Task: estimate the DFT-r2SCAN result for monoclinic RbNaZrO3 in C2/c.
Answer: formation energy -2.7 eV per atom

Task: estimate the r2SCAN with HSE06 band edges result for hydrogen at an interstitial site in tetragonal lanthanum copper oxyselenide in P4/nmm (in the growth that favours it most) (remark: further charges may be stable).
Answer: formation energy with Fermi level at valence band top (charge +1) 0.90 eV and formation energy with Fermi level at valence band top (charge -1) 3.30 eV

Q: What does DFT-HSE06 give for the (11-20) surface of trigonal PdNi3GeSi in P3m1 (7.9 Å film)?
A: The calculated band gap is 0.0 eV.

Task: estimate the r2SCAN with spin–orbit coupling result for hole carriers in monoclinic AgCuIn2Te2Se2 in C2 (remark: The undoped crystal's own electrons and holes change the coefficient by 10 μV/K or more up to 10¹⁸ per cm³ at 300 K, up to 10¹⁹ at 600 K and up to 10²⁰ at 900 K, and the second set's often at heavier doping and lower temperature too. Those values, of which some even have their sign reversed, hang on the gap, and on giving electrons and holes the same relaxation time. r2SCAN usually makes a gap too narrow. HSE06 gives these bands a gap of 0.65 eV).
Answer: Seebeck coefficient at 900 K (doping 1e+18 per cm³) -90 μV/K, Seebeck coefficient at 900 K (doping 1e+19 per cm³) 25 μV/K, Seebeck coefficient at 900 K (doping 1e+20 per cm³) 254 μV/K and Seebeck coefficient at 900 K (doping 1e+21 per cm³) 128 μV/K

Task: estimate the DFT-r2SCAN result for tetragonal Rh2VSn in I4/mmm.
Answer: rms displacement along one axis at 0 K (Rh) 0.036 Å, rms displacement along one axis at 0 K (V) 0.042 Å and rms displacement along one axis at 0 K (Sn) 0.033 Å

Task: estimate the r2SCAN+rVV10 result for AgInAlOF5 in Imma.
Answer: formation energy -2.7 eV per atom

Q: What does PET-OMAD-S (machine-learned potential) give for trigonal ordered In0.5Ga0.25Al0.25N in P3m1?
A: The bulk modulus is 153 GPa.

Task: estimate the DFT-r2SCAN result for orthorhombic VCrC in P21212.
Answer: resistivity times mean free path along worst axis 29.6 ×10⁻¹⁶ Ω m²

Task: estimate the r2SCAN+rVV10 result for tetragonal SrScBi in I4/mmm.
Answer: plasma frequency 2.15 eV, rms Fermi velocity 2.86 ×10⁵ m/s, resistivity times mean free path 34.3 ×10⁻¹⁶ Ω m², lowest plasma frequency 1.01 eV, highest plasma frequency 2.53 eV and resistivity times mean free path along best axis 25.6 ×10⁻¹⁶ Ω m²

Q: What does r2SCAN+rVV10 give for tetragonal ordered GaSb0.5As0.5 in I-42d?
A: The compliances at 0 K (S11 + S12) is 9.44 1/TPa, the compliances at 0 K (S13) is -4.21 1/TPa and the compliances at 0 K (S33) is 13.7 1/TPa.

Task: estimate the DFT-r2SCAN result for tetragonal FeCo2Ni9 in P4/mmm.
Answer: net magnetic moment 1.1 μB per atom

Q: What does DFT-r2SCAN give for tetragonal CuInTeO6 in P42nm?
A: The formation energy is -1.1 eV per atom.